Computed values

PBEsol+DMFT run on TiFe2In (110) surface (P4/mmm, #123), 8.5 Å thick film finished: electronic heat capacity coefficient γ = 52.52 mJ/(mol K²)
r2SCAN run on La3Pd2Ge3 (Cmcm) finished: energy above hull = 0.0 meV/atom, cohesive energy = 4.96 eV/atom, states at Fermi level = 0.43 per eV per atom, unenhanced Sommerfeld coefficient = 8.08 mJ/(mol K²), density = 7.29 g/cm³
r2SCAN run on LaNiRhGaSb (P4/nmm, #129) finished: energy above hull = 86 meV/atom, cohesive energy = 4.71 eV/atom, states at Fermi level = 0.54 per eV per atom, unenhanced Sommerfeld coefficient = 6.30 mJ/(mol K²), density = 8.30 g/cm³, formation energy with spin-orbit coupling = -0.822 eV/atom
PBEsol+DMFT run on RuCo6Rh2 (Immm, #71) finished: electronic heat capacity coefficient γ = 48.636 mJ/(mol K²)
r2SCAN run on Na3Al(HPO4)(PO4)(OH) (C2/m, #12) finished: vibrational entropy (50 K) = 19 J/(mol K), vibrational entropy (100 K) = 66 J/(mol K), vibrational entropy (200 K) = 175 J/(mol K), vibrational entropy (298 K) = 269 J/(mol K), vibrational entropy (600 K) = 488 J/(mol K), vibrational entropy (1000 K) = 678 J/(mol K)
r2SCAN+rVV10 run on amorphous Bi40Ta12Te48 oxide (remark: a learned potential made the glass) finished: vibrational entropy at 300 K = 3.13 k_B per atom, zero-point energy = 57.9 meV/atom
r2SCAN run on Ba2Cu2AlF12 (P-1) finished: vibrational entropy (50 K) = 36 J/(mol K), vibrational entropy (100 K) = 121 J/(mol K), vibrational entropy (200 K) = 289 J/(mol K), vibrational entropy (298 K) = 422 J/(mol K), vibrational entropy (600 K) = 692 J/(mol K), vibrational entropy (1000 K) = 903 J/(mol K)
r2SCAN run on AuRh2S4 (Fd-3m, #227) finished: energy above hull = 70 meV/atom, cohesive energy = 4.19 eV/atom, states at Fermi level = 0.77 per eV per atom, unenhanced Sommerfeld coefficient = 12.67 mJ/(mol K²), density = 6.98 g/cm³, formation energy with spin-orbit coupling = -0.467 eV/atom
r2SCAN run on Cu3Au2Zn2 (C2/m, #12) finished: energy above hull = 75 meV/atom, cohesive energy = 3.13 eV/atom, states at Fermi level = 0.26 per eV per atom, unenhanced Sommerfeld coefficient = 4.34 mJ/(mol K²), density = 12.15 g/cm³, formation energy with spin-orbit coupling = -0.073 eV/atom
r2SCAN run on TlMoO2(PO4) (Fddd, #70) finished: isochoric heat capacity (50 K) = 45.9 J/(mol K), isochoric heat capacity (100 K) = 81.0 J/(mol K), isochoric heat capacity (200 K) = 128.7 J/(mol K), isochoric heat capacity (298 K) = 157.5 J/(mol K), isochoric heat capacity (600 K) = 198.0 J/(mol K), isochoric heat capacity (1000 K) = 214.2 J/(mol K)
r2SCAN+rVV10 run on LaHfSe3 (C2/m, #12) finished: energy above hull = 87 meV/atom, cohesive energy = 5.65 eV/atom, states at Fermi level = 0.35 per eV per atom, unenhanced Sommerfeld coefficient = 4.10 mJ/(mol K²), density = 7.17 g/cm³, formation energy with spin-orbit coupling = -1.847 eV/atom
r2SCAN+rVV10 run on NbMo2Te2Se4 (P3m1, #156) finished: energy above hull = 81 meV/atom, cohesive energy = 4.45 eV/atom, states at Fermi level = 0.20 per eV per atom, unenhanced Sommerfeld coefficient = 4.23 mJ/(mol K²), density = 6.79 g/cm³, formation energy with spin-orbit coupling = -0.608 eV/atom
r2SCAN run on Ca4Bi6O13 (Amm2, #38) finished: vibrational entropy (50 K) = 71 J/(mol K), vibrational entropy (100 K) = 198 J/(mol K), vibrational entropy (200 K) = 430 J/(mol K), vibrational entropy (298 K) = 612 J/(mol K), vibrational entropy (600 K) = 978 J/(mol K), vibrational entropy (1000 K) = 1263 J/(mol K); vs lab value: standard entropy = 574.1 J/(mol K) (298.15 K, low-temperature heat capacity)
r2SCAN run on Y4Ta2In3C3 (C2/c, #15) finished: energy above hull = 76 meV/atom, cohesive energy = 5.80 eV/atom, states at Fermi level = 0.35 per eV per atom, unenhanced Sommerfeld coefficient = 10.1 mJ/(mol K²), density = 7.73 g/cm³, formation energy with spin-orbit coupling = -0.595 eV/atom
PBEsol+DMFT run on YNb2B6 (P6/mmm, #191) finished: electronic heat capacity coefficient γ = 5.319 mJ/(mol K²)
r2SCAN+rVV10 run on a-Te51As29Sb20 (remark: a learned potential made the glass) finished: vibrational entropy at 300 K = 5.74 k_B per atom, zero-point energy = 19.7 meV/atom
PBEsol+DMFT run on NiAu2AgIn2 (R3m) finished: electronic heat capacity coefficient γ = 11.412 mJ/(mol K²)
r2SCAN run on Sr2PdCmO6 (P21/c, #14) finished: energy above hull = 20 meV/atom, cohesive energy = 5.18 eV/atom, states at Fermi level = 0.40 per eV per atom, unenhanced Sommerfeld coefficient = 1.13 ×10⁻⁴ k_B/K per atom, density = 7.49 g/cm³, net moment = 6 μB per formula unit
r2SCAN run on YScV2O8 (I-4m2, #119) finished: isochoric heat capacity (50 K) = 30 J/(mol K), isochoric heat capacity (100 K) = 96 J/(mol K), isochoric heat capacity (200 K) = 179 J/(mol K), isochoric heat capacity (298 K) = 221 J/(mol K), isochoric heat capacity (600 K) = 271 J/(mol K), isochoric heat capacity (1000 K) = 288 J/(mol K)
PBEsol+DMFT run on Co4Ni5Pt (Amm2, #38), [100]–[001] shear strain: +5.4% finished: electronic heat capacity coefficient γ = 194.7 mJ/(mol K²)
PBEsol+DMFT run on Co4Ni5In (P4/mmm) finished: electronic heat capacity coefficient γ = 220.0 mJ/(mol K²)
r2SCAN run on Sr2Cu(PO4)2 (C2/m) finished: vibrational entropy (50 K) = 20 J/(mol K), vibrational entropy (100 K) = 72 J/(mol K), vibrational entropy (200 K) = 170 J/(mol K), vibrational entropy (298 K) = 252 J/(mol K), vibrational entropy (600 K) = 432 J/(mol K), vibrational entropy (1000 K) = 584 J/(mol K)
PBEsol+DMFT run on MgPtPdSi (Pmmm, #47), using the MgPtPdGe cell parameters finished: electronic heat capacity coefficient γ = 3.860 mJ/(mol K²)
r2SCAN run on CaMgIn3 (I-4m2, #119) finished: energy above hull = 43 meV/atom, cohesive energy = 2.57 eV/atom, states at Fermi level = 0.22 per eV per atom, unenhanced Sommerfeld coefficient = 2.65 mJ/(mol K²), density = 5.08 g/cm³